First-principles data

rhombohedral SrSn3Te4 [R-3m] was studied in an independent-particle absorption spectrum (r2SCAN+rVV10, shifted to HSE06's gap), where its theoretical absorption onset relative to the band gap equals 0.26 eV, its 589 nm birefringence equals 1.062 and its index of refraction n for 589 nm light equals 4.94.